Computed values

| crystal | symmetry | functional | bulk modulus [GPa] |
|---|---|---|---|
| Nb2RhAl3 | P63/mmc | DFT-r2SCAN | 175 |
| Mo3Mn2O8 | P63mc | r2SCAN+U | 173 |
| AlLi2Ca | P63/mmc | PET-OMAD-S (machine-learned potential) | 24 |
| ZnSn4Te5 | I4/mmm | PET-OMat-S (machine-learned potential) | 38 |